DFT results

## Cd5S4Se in R-3m
r2SCAN+D4 results
unit cell volume (hexagonal axes): 616.2 Å³
number of atoms in the cell: 30

## Ta4Al3 in P6/mmm
r2SCAN results
unit cell volume (Z = 1): 115.9 Å³

## InAlP2 in P3m1
PBEsol results
unit cell volume: 91.20 Å³
number of formula units Z: 1

## diniobium pentoxide (Nb2O5) in Pmmn
SevenNet-l3i5+D3(BJ) (machine-learned potential) results
unit cell volume (14 atoms): 202.7 Å³
volume per atom: 14.48 Å³

## ThBe2C2 in P-3m1
HSE06+D3 results
unit cell volume: 57.30 Å³
number of atoms in the cell: 5
volume per atom: 11.46 Å³

## Y2CoGe4 in Amm2
r2SCAN results
unit cell volume: 268.2 Å³
number of formula units Z: 2
volume per atom: 19.16 Å³

## InScN2 in P4/mmm
SCAN results
unit cell volume: 48.07 Å³
number of formula units Z: 1
volume per atom: 12.02 Å³

## YScTe2Se2 in P-1
r2SCAN results
unit cell volume (12 atoms): 335.0 Å³

## Cd2Ge in Fm-3m
HSE06 results
unit cell volume: 282.2 Å³
number of atoms in the cell: 12

## RuNiPt4 in Amm2
PET-OMat-S (machine-learned potential) results
unit cell volume: 176.0 Å³
number of formula units Z: 2

## sodium aluminum molybdate (NaAlMo2O8) in P-3m1
PBEsol results
unit cell volume (Z = 1): 168.5 Å³

## ordered YIn0.5Al0.5N2 in P3m1
r2SCAN results
unit cell volume (8 atoms): 124.9 Å³

## rock salt baria in Fm-3m
PBE results
unit cell volume: 173.1 Å³
number of formula units Z: 4

## Mg2B in P-3m1
PBEsol results
unit cell volume: 94.41 Å³
number of atoms in the cell: 6

## AgCdGaTe3 in Cm
r2SCAN+rVV10 results
unit cell volume (12 atoms): 380.0 Å³

## MoReS4 in Cm
PBE+D3(BJ) results
unit cell volume: 204.6 Å³
number of atoms in the cell: 12

## TaTi3Zn2Si2 in Fmm2
AM05 results
unit cell volume (32 atoms): 465.4 Å³

## CsAg2Cl2I in P2_1/m
HSE06 results
unit cell volume (12 atoms): 430.6 Å³

## Y3GaO in Pm-3m
MACE-MPA-0 (machine-learned potential) results
unit cell volume: 104.7 Å³
number of formula units Z: 1
volume per atom: 20.94 Å³

## Rh4Pd2Pt in R3m
r2SCAN results
unit cell volume (hexagonal axes): 299.7 Å³
number of formula units Z: 3

## VMn2 in I4/mmm
r2SCAN results
unit cell volume (6 atoms): 67.66 Å³

## Y3Cu4 in Cmcm
r2SCAN results
unit cell volume: 555.0 Å³
number of atoms in the cell: 28
volume per atom: 19.82 Å³

## SrSc2Hf2N5 in C2/m
r2SCAN results
unit cell volume: 251.6 Å³
number of atoms in the cell: 20

## MnP-type palladium monosilicide
PBE results
unit cell volume (Z = 4): 120.4 Å³

## BeCd3Se4 in P-43m
PET-MAD-S 1.6 (machine-learned potential) results
unit cell volume (Z = 1): 202.9 Å³

## Na3Gd(PO4)2 in P-1
r2SCAN results
unit cell volume: 338.5 Å³
number of formula units Z: 2
volume per atom: 12.09 Å³

## SnPbGe2 in P3m1
PBEsol results
unit cell volume (Z = 3): 361.2 Å³
volume per atom: 30.10 Å³

## Tl2Nb3Se6 in R32
r2SCAN results
unit cell volume (hexagonal axes): 812.8 Å³
number of atoms in the cell: 33

## Zr in Fm-3m
PET-MAD-S 1.6 (machine-learned potential) results
unit cell volume: 94.50 Å³
number of atoms in the cell: 4

## AuAg6Zn2 in C2/m
PET-OMat-S (machine-learned potential) results
unit cell volume (Z = 2): 308.9 Å³

## Ni8Rh6Zn in P-1
r2SCAN results
unit cell volume: 183.2 Å³
number of atoms in the cell: 15

## B2SbP in I-42d
r2SCAN results
unit cell volume (Z = 4): 231.8 Å³
volume per atom: 14.49 Å³